Simulation summary

Fe2Ru9Pd (P4/mmm) | r²SCAN (remark: doubtful) | E$_f$ 0.2 eV per atom
Ta$_2$P$_3$ (P-6m2) | rev-vdW-DF2 | E$_f$ -0.7 eV per atom
CrLuSr$_2$O$_6$ (C2/m) | r2SCAN+U | E$_f$ -2.9 eV per atom
Pd$_4$MnTi$_3$ (P4/mmm) | MACE-MPA-0 (machine-learned potential) | E$_f$ -0.5 eV per atom